Computed values

crystal	space group	case	functional	remark	result
In3Te	Pnma	-	hybrid DFT (HSE06)	-	density of electronic states g(E) within roughly 0.4 eV on either side of the Fermi level 0.316 states/eV per atom
In2ZnPt2	P-3m1	-	DFT (r2SCAN)	-	V/N 18.6 Å³ per atom
BiLiS2	R-3m	-	r2SCAN shifted to the HSE06 gap	-	no(589 nm) 3.51; index of refraction for c-polarized light (589 nm) 3.36
PbHg3S4	I-42m	-	PET-MAD-S 1.6 (machine-learned potential)	-	formation energy from the elements -0.27 eV/atom
Cr2P4O13	P21/c	-	r2SCAN+U	-	Curie–Weiss temperature 2.3 K
C11H11Br2N2Sb	P21/m	-	r2SCAN+rVV10	-	modulus of rigidity 5.3 GPa; Young's modulus (Y) 13.9 GPa; Poisson's ratio (μ) 0.31; density 2.34 g/cm3; hydrostatic bulk modulus 11.0 GPa; universal anisotropy index A^U 2.8
AgAuCu3	C2/c	-	DFT (r2SCAN)	-	formation energy from the elements 0.04 eV/atom
wurtzite gallium mononitride	P63mc	complex formed by an O atom occupying a N lattice site and a Mg atom occupying a Ga lattice site	hybrid DFT (HSE06)	-	magnetic moment (q = 0) 0 μ_B
V10Si6C	P-31m	-	DFT (r2SCAN)	-	net magnetization 0.04 μ_B/atom
C9H17NO6	P21	-	r2SCAN+rVV10 and r2SCAN	-	Fröhlich α (holes) 8.68; effective LO phonon energy ħω_LO 55 meV
Cu3Al	P4/mmm	-	DFT (r2SCAN)	-	incompressibility 152 GPa
Sn5Pt2Ir3Ti5Li3	I-4m2	-	hybrid DFT (HSE06)	-	computed electronic band gap 1.49 eV
C16H8Cl3Cu2N4S4Se4	P-1	-	r2SCAN+rVV10	-	stiffness matrix element C24 -3.4 GPa; stiffness matrix element C25 -2.4 GPa; stiffness matrix element C26 2.7 GPa; stiffness matrix element C34 -3.9 GPa; stiffness matrix element C35 -2.3 GPa; stiffness matrix element C36 -0.5 GPa
Pb2KCsO3	C2	-	DFT (LDA)	-	V/N 22.6 Å³ per atom
AlFe6Si	P4/mmm	-	DFT (r2SCAN)	-	Bader volume averaged over Fe sites 12.2 Å3; Bader volume averaged over Al sites 7.4 Å3; Bader volume averaged over Si sites 13.6 Å3
CrSb(10-10) (P63/mmc)/TlBr(100) (Pm-3m) contact	-	-	r2SCAN+rVV10 with HSE06 band edges	this method failed a lab check: a barrier's change between two metals on one substrate	electron Schottky barrier 0.929 eV; hole Schottky barrier 0.921 eV
AlMgYSe4	Imma	Ca atom occupying an Y lattice site	r2SCAN+rVV10 with HSE06 band edges	further charges may be stable	zero-phonon line (ZPL) for electron capture at q = 0 1.03 eV; reorganization energy for electron capture by the q = 0 defect 0.43 eV; mean phonon energy Eph for capture of an electron by the 0 charge state 28 meV; S (Huang–Rhys, lower bound) for e⁻ capture at q = 0 15.5; classical electron capture barrier ΔEb (initial charge 0) 0.21 eV; emission peak energy for radiative electron capture in charge state 0 0.60 eV
TaI2Cl3	P-1	Cl vacancy, site 2i at 0.27 0.0 0.25, in equilibrium with the phases into which the crystal would decompose	r2SCAN+rVV10 with HSE06 band edges	further charges may be stable	formation energy with the Fermi level at midgap 0.58 eV
CuAg2GeS4	I-4	-	DFT (r2SCAN)	-	PDOS(EF) of silver 4d orbitals per eV per atom of Ag 0.53; PDOS(EF) of copper 3d orbitals per eV per atom of Cu 1.40; PDOS(EF) of germanium 4s orbitals per eV per atom of Ge 0.010; PDOS(EF) of germanium 4p orbitals per eV per atom of Ge 0.045; PDOS(EF) of sulfur 3p orbitals per eV per atom of S 1.02
SnCrO4	C2/m	-	hybrid DFT (HSE06)	-	electronic contribution to the dielectric constant 5.86; refr. index 2.42; birefringence 0.599; below-bandgap Fresnel reflectance 0.172; electronic part of the polarisability (αel) 9.61 Å³ per formula unit
PtGdMgGe2	I-4m2	-	MS-PBEl	-	net magnetization 1.41 μ_B/atom
spinel Sc2MgTe4	-	-	DFT (r2SCAN)	-	fixed-lattice dE_CBM/dT at 300 K 0.03 meV/K; conduction band edge shift due to zero-point motion in a fixed cell -20 meV; electron–phonon renormalisation of the conduction band minimum at 300 K with fixed lattice parameters -7 meV
CrCuBaTe3	Cmcm	-	r2SCAN+rVV10	-	V/N 27.3 Å³ per atom
BaSb2As	C2/m	-	r2SCAN+rVV10	-	magnitude of the Sb quadrupole coupling constant 595 MHz; highest Sb NQR frequency 172 MHz; zz component of the As electric-field-gradient tensor in its principal axis system -16.3 ×10²¹ V/m²; η of the EFG at As 0.05; magnitude of the As quadrupole coupling constant 123 MHz; highest As NQR frequency 61.5 MHz
Ta0.9Y0.1O2.4/ML WS2	-	-	r2SCAN with hybrid band edges	a learned potential made the glass; this method failed its lab check	ΔEc (insulator minus the semiconductor) 0.688 eV; ΔEv (barrier for holes from the semiconductor into the insulator) 2.789 eV
NiTi2	I4/mcm	-	DFT (r2SCAN)	-	Ni–Ni nearest-neighbor distance 2.48 Å; Ti–Ni nearest-neighbor distance 2.57 Å
Fe4Ni5	I4/mmm	-	DFT (r2SCAN)	-	net magnetization 1.64 μ_B/atom
PtPdSr6Ba4	Pmmm	SL with (m, n) = (1, 1)	DFT (PBEsol)	-	formation energy from the elements -0.25 eV/atom
Ag(111) (Fm-3m)/Na3As(0001) (P63/mmc) contact	-	-	r2SCAN+rVV10 with HSE06 band edges	this method failed a lab check: a barrier's change between two metals on one substrate	electron Schottky barrier -0.22 eV; hole Schottky barrier 0.93 eV
epsilon-indium(II) selenide	-	Al atom occupying a Se lattice site (site 1 of 2), site fraction 1/16	optB86b-vdW	doubtful: the moment doesn't fit the electron count, so bands are partly filled on this k-mesh	total spin magnetic moment of the cell 0.659 μ_B; largest local spin magnetic moment μ_spin 0.054 μ_B
Zn2GaO5B	Pbam	-	DFT (r2SCAN)	-	computed smallest direct gap 3.22 eV
C5H11NO5	Cc	-	HSE06+D3	doubtful: two programs disagree under rVV10	unit cell dimension b 10.62 Å